Computed values

According to r²SCAN+rVV10 with HSE06 band edges, F-43m YNiBi(110) on P-3m1 MgCl2(0001) has a VBO (YNiBi − MgCl2) of 5.92 eV and a CBO (YNiBi − MgCl2) of -0.86 eV.

At the DFT (r2SCAN) level, Cu2PtS4 [Imma] shows a density of states at the Fermi level of 0.39 per eV per atom.

According to DFT (r2SCAN), BiPtAlO6 [P-31c] has a Pugh's ductility index (B/G) of 1.62, a v_l of 5.76 km/s, a transverse elastic wave velocity v_t of 3.35 km/s, a mean sound speed of 3.71 km/s, a Θ_D of 496 K and a minimal lattice thermal conductivity (k_min) of 1.4 W/(m·K).

At the PET-MAD-S 1.6 (machine-learned potential) level, a Hf(Y) center in Ir2Si2Y [Cmme] (1-in-6 replacement) shows a ΔE_sub of 1.18 eV.

According to DFT (r2SCAN), a GaRhTh(0001) slab [P-62m] (Th3Rh-terminated, with Rh2Ga3 beneath and, on the other side, Rh2Ga3-terminated, with Th3Rh beneath) has an avg. surface energy γ_s of 1.70 J/m2 and a tensile surface stress averaged over both faces and all in-plane directions of 0.6 N/m.

According to r²SCAN+rVV10, Mg3HgSe4 [Pmn21] has a heat of formation of -1.14 eV atom⁻¹.

According to hybrid DFT (HSE06), a CuAlSe2 (103) (I-42d)/CuInS2 (103) (I-42d) junction, coincidence cell 4 (remark: not checked against measurements) has a VBO (CuAlSe2 − CuInS2) of 0.06 eV and a CBO (CuAlSe2 − CuInS2) of 1.18 eV.

At the DFT (r2SCAN) level, O4RuY [P21/c] shows a largest local spin moment inside an integration sphere of 1.37 Bohr magnetons and a relative energy of the lowest-lying non-altermagnetic spin structure (lowest altermagnet taken as zero) of -1.3 meV per magnetic atom.

At the r²SCAN shifted to the HSE06 gap level, B3N6NaRa4 [Im-3m] shows an α_direct at λ = 589 nm of 0.00 per μm and an ideal solar cell efficiency for a 0.5 μm thick absorber with direct absorption only of 0.1 %.

At the DFT (r2SCAN) level, CoS2Zn [P-4m2] shows a heat of formation of -0.74 eV atom⁻¹.

At the DFT (r2SCAN) level, TaW7 [Im-3m] shows a plasma frequency of 7.03 eV, a v_F,rms of 9.53 ×10⁵ m/s and a ρ_0 × λ of 10.2 ×10⁻¹⁶ Ω m².

At the PET-MAD-S 1.6+D3(BJ) (machine-learned potential) level, K2LiNaSSe [Pmm2] (biaxially strained by +1% in the (100) plane) shows a mean atomic volume of 24.8 Å^3/atom.

At the hybrid DFT (HSE06) level, Al2La3O9V [C2/m] shows a maximum absolute site-projected moment within V spheres of 1.46 Bohr magnetons.

At the hybrid DFT (HSE06) level, tungsten tetrachloride (WCl4) [P-1] shows a maximum absolute site-projected moment within W spheres of 1.15 Bohr magnetons.

According to WC, Co2IrZn [P4/mmm] has an average DOS within approximately ±0.2 eV of the Fermi level of 1.622 states/eV per atom, an average electron speed at the Fermi level of 2.027 10⁵ m/s, a spin polarisation near the Fermi level of -69.45 % and a maximum local spin moment of 1.740 Bohr magnetons.

At the DFT (r2SCAN) level, InMgO4Rh [P4122] shows a ⟨V_Bader⟩(Mg) of 4.5 Å^3, a ⟨V_Bader⟩(In) of 14.6 Å^3, a ⟨V_Bader⟩(Rh) of 11.9 Å^3 and a ⟨V_Bader⟩(O) of 12.6 Å^3.

At the r²SCAN+rVV10 level, Br2SSr2 [R-3m] shows a mean atomic volume of 32.4 Å^3/atom.

At the DFT (r2SCAN) level, inverse spinel magnesium orthostannate [Imma] shows a Fröhlich α (electrons) of 1.41, a binding energy of the electron polaron of 114 meV, an electron polaron mass of 0.43 mₑ and a mean longitudinal optical phonon energy of 79 meV.

At the DFT (r2SCAN) level, NbZn2 [P63/mmc] shows a 11 component of the elastic stiffness tensor in Voigt notation of 281 GPa, a 12 component of the elastic stiffness tensor in Voigt notation of 84.0 GPa, a 13 component of the elastic stiffness tensor in Voigt notation of 95.0 GPa, a 33 component of the elastic stiffness tensor in Voigt notation of 282 GPa and a 44 component of the elastic stiffness tensor in Voigt notation of 86.4 GPa.

At the r²SCAN+rVV10 level, non-crystalline 27.9Bi2O3–15Al2O3–14.3WO3–42.9TeO2 (mol%) (remark: a learned potential made the glass; this method failed its lab check; its conductivities tend to be low) shows a thermal conductivity at 600 K from Allen-Feldman theory of 0.539 W/(m·K).

According to r²SCAN+U, a nickel(II) orthosilicate spinel(310) slab has a specific surface energy of 1.91 J/m2.

At the DFT (r2SCAN) level, CaTiGe3 [P63/mmc] shows a theoretical band-gap energy of 0.00 eV.

According to DFT-PBEsol, CaCu2GeS4 [I-42m] has a bulk modulus K of 67 GPa.

According to r²SCAN+rVV10 shifted to the HSE06 gap, Ag3Br7Ce [Cm] has a static refractive index n(0) of 2.29, an electronic part of the relative permittivity (ε_el) of 5.25, an index of refraction at 589 nm of 2.10, a long-wavelength Δn of 0.073, a Δn(589 nm) of 0.313 and an absorption threshold for vertical transitions at α = 1 μm⁻¹ of 1.26 eV.

According to DFT (r2SCAN), Mg2Pd3Au2 [C2/m] has a bulk modulus K of 129 GPa.

At the DFT (r2SCAN) level, BaGe2Ni2 [I4/mmm] shows an imaginary part of the dielectric constant due to interband transitions at 0.5 eV of 13, an imaginary part of the dielectric constant due to interband transitions at 0.75 eV of 16, an imaginary part of the dielectric constant due to interband transitions at 1 eV of 18, an imaginary part of the dielectric constant due to interband transitions at 1.25 eV of 26, an imaginary part of the dielectric constant due to interband transitions at 1.5 eV of 21 and an imaginary part of the dielectric constant due to interband transitions at 2 eV of 8.3.

According to DFT (r2SCAN), AuInTi2 [P4/mmm] has a mean atomic volume of 18.1 Å^3/atom.

At the DFT (r2SCAN) level, As2BaO8Pt [P-3] shows a shortest As–O distance of 1.66 Å, a shortest Pt–O distance of 1.99 Å and a shortest Ba–O distance of 2.92 Å.

At the r²SCAN+rVV10 level, Lu2CCl2 [R-3m] shows a 5d orbital population per Lu atom (occupied states) of 1.9, a 4f orbital population per Lu atom (occupied states) of 14, a mean energy of the filled lutetium 4f states measured from the valence band edge of -3.45 eV, a 2p orbital population per C atom (occupied states) of 3.5, a mean energy of the filled carbon 2p states measured from the valence band edge of -0.89 eV and a 3p orbital population per Cl atom (occupied states) of 5.3.

According to DFT (r2SCAN), Co4Ga2Zr3 [C2/m] has a bulk modulus K of 125 GPa.

At the MACE-MPA-0 (machine-learned potential) level, the (100) surface of YMnFeGe2 [I-4m2] (7.8 Å film) shows a specific surface energy of 1.49 J/m2.

At the r²SCAN+rVV10 level, As2Ca2Sr [P-3m1] (at T = 300 K) shows a median mean free path of heat-carrying phonons of 26 nm, a median v_g of heat-carrying phonons of 2.5 km/s and a median phonon scattering time for heat-carrying modes of 9.1 ps.